First-principles data

r2SCAN with independent particles and HSE06's gap run on Li6BP(PO4)2 (Pm, no. 6) finished: difference in optical absorption threshold between polarizations = 1.35 eV, high-frequency dielectric constant ε_∞ in the independent-particle approximation = 3.67, maximum theoretical power conversion efficiency (PCE) of a solar absorber layer 500 nm thick = 30.8 %, absorption coefficient at 589 nm = 7.76 per μm
r2SCAN+rVV10 with independent particles and HSE06's gap run on Na3Cu3SeS2 (Pmmn, no. 59) finished: difference in optical absorption threshold between polarizations = 0.65 eV, high-frequency dielectric constant ε_∞ in the independent-particle approximation = 6.10, maximum theoretical power conversion efficiency (PCE) of a solar absorber layer 500 nm thick = 29.7 %, absorption coefficient at 589 nm = 3.71 per μm